Within r²SCAN+rVV10, a film of CsCl-type NdHg(100) on brownmillerite Ba2In2O5(100) (remark: this method failed a lab check: work of separation) is found to have an interfacial work of separation of 3.10 J m-2.
Within DFT-PBEsol, Pr3Ga3Ge2O10S3 in P-62c, hexagonal is found to have a ΔHf of -2.17 eV per atom.
Within DFT-r2SCAN, Sc3Cu2Zn7 in R-3m, rhombohedral is found to have an interband part of Im ε(ω) at a photon energy of 3 eV of 11 and an interband part of Im ε(ω) at a photon energy of 5 eV of 11.
PbCdBr2I2 in C2/m, monoclinic was studied in r²SCAN+rVV10, where its atomic volume equals 35.7 Å3/atom.
Within DFT-r2SCAN, BaBe2(BO3)F3 in P63, hexagonal is found to have a B0 of 70 GPa.
The point defect Hg_Ag (site 1 of 2) in Ag3BiSe4 in I-42m, tetragonal (site fraction 1/12) was studied in r²SCAN+SOC, where its density of states N(E) averaged over approximately EF ± 0.4 eV equals 0.505 states/eV per atom.
Within MACE-MPA-0 (machine-learned potential), MgZr3As in Pm-3m, cubic is found to have a lowest optical-branch frequency at the BZ center (negative for an imaginary mode) of -84.28 1/cm.
Within DFT (LDA), InCuTe2 in P-421m, tetragonal (in the ScCuTe2 lattice) is found to have a density of states N(E) averaged over approximately EF ± 0.4 eV of 0.529 states/eV per atom.
Within DFT-r2SCAN, Co2Nb9S6 in P-62m, hexagonal (remark: metallic, and in good metals electrons carry most of the heat) is found to have a bulk modulus divided by modulus of rigidity of 2.12, a P-wave velocity VP of 5.70 km s⁻¹, a shear-wave speed cs of 3.07 km s⁻¹, an average acoustic velocity of 3.42 km s⁻¹, a Debye temperature TD of 387 K and an amorphous limit of the lattice thermal conductivity of 0.95 W/m-K.
Within DFT-r2SCAN, CsRbHOBr in P1 (on the lattice of CsRbHOCl) is found to have a calculated smallest direct gap of 3.856 eV.
Within r²SCAN+rVV10, Cs5Nb2S4Br9 in Immm, orthorhombic is found to have an average on-site force constant of Cs of 29 N/m, an average on-site force constant of Nb of 322 N/m, an average on-site force constant of S of 198 N/m and an average on-site force constant of Br of 53 N/m.
Within r²SCAN+SOC, Fr3CsPt2H4 in Amm2, orthorhombic is found to have a ΔHf of -0.33 eV per atom.
Within DFT-HSE06, Au2Ga2SeS3 in C2, monoclinic is found to have a calculated minimum direct band gap of 2.53 eV, a calculated energy gap including spin-orbit interaction of 2.17 eV and a calculated smallest direct gap including spin–orbit coupling (SOC) of 2.48 eV.
Y2ScAlO6 in P21/c, monoclinic was studied in DFT-r2SCAN, where its principal EFG component Vzz at the Al site equals 0.50 ×10²¹ V/m², its aluminum electric field gradient (EFG) asymmetry parameter equals 0.97, its magnitude of CQ(Al) equals 1.78 MHz and its maximum aluminum nuclear quadrupole resonance (NQR) frequency equals 0.472 MHz.
Within DFT-r2SCAN, BaVMnP2 in I-4m2 (-0.75% biaxial strain in the (001) plane) (remark: doubtful) is found to have a density of states N(E) averaged over approximately EF ± 0.2 eV of 0.383 states/eV per atom, a spin polarization near the Fermi level of -39.45 % and a largest single-site spin moment (m_max) of 3.046 μB.
ScTa2C3 in Immm, orthorhombic was studied in DFT-r2SCAN, where its elastic constant C11 equals 565 GPa, its elastic constant C12 equals 120 GPa, its elastic constant C13 equals 163 GPa, its elastic constant C22 equals 622 GPa, its elastic constant C23 equals 113 GPa and its elastic constant C33 equals 560 GPa.
a film of cubic C(111) on trigonal CaI2(0001) was studied in r²SCAN+rVV10, where its smallest cross-interface atomic separation equals 3.18 Å.
Within DFT-r2SCAN, LaAu2 in I41/amd, tetragonal is found to have an electron occupation of the 5d subshell per lanthanum atom of 2.1, an occupied La 5d band center relative to the Fermi level of -2.81 eV, an electron occupation of the 4f subshell per lanthanum atom of 0.2, an occupied La 4f band center relative to the Fermi level of -2.66 eV, an electron occupation of the 5d subshell per gold atom of 9.6 and an occupied Au 5d band center relative to the Fermi level of -4.87 eV.
Within DFT-HSE06, NaBaEuSi3O9 in P212121, orthorhombic is found to have a calculated bandgap of 3.76 eV.
Within HISS, Ni2RhAl in P4/mmm, tetragonal (remark: doubtful: it relaxed to a cell whose proportions differ from the given one's by over 8%) is found to have a net magnetic moment μ of 0.38 μ_B/atom.
Within GLLB-SC, Ba2ZnWO6 (barium zinc tungstate) in Fm-3m, cubic (geometry: r2SCAN) is found to have a calculated bandgap of 5.16 eV.
Bi3InSn2Se8 in C2/m was studied in r²SCAN + SOC (remark: The undoped crystal's own electrons and holes change the coefficient by 10 μV/K or more up to 10²⁰ per cm³ at 300 K, up to 10²⁰ at 600 K and up to 10²¹ at 900 K, and the second set's often at heavier doping and lower temperature too. Those values, of which some even have their sign reversed, hang on the gap, and on giving electrons and holes the same relaxation time. r2SCAN usually makes a gap too narrow. HSE06 gives these bands a gap of 0.08 eV), where its intrinsic S(300 K) along the σ_max axis equals -97 μV/K, its intrinsic S(900 K) along the σ_max axis equals -67 μV/K, its Seebeck coefficient S of the undoped material at 300 K along the axis of second-highest conductivity equals -98 μV/K, its Seebeck coefficient S of the undoped material at 600 K along the axis of second-highest conductivity equals -83 μV/K and its Seebeck coefficient S of the undoped material at 900 K along the axis of second-highest conductivity equals -72 μV/K.
Within DFT-r2SCAN, Sc2CrB6 in Pbam, orthorhombic is found to have a B0 of 209 GPa.
Within r²SCAN+rVV10, La5GeBi4 in I4/m, tetragonal is found to have a ρλ along the worst axis of 36.2 ×10⁻¹⁶ Ω m².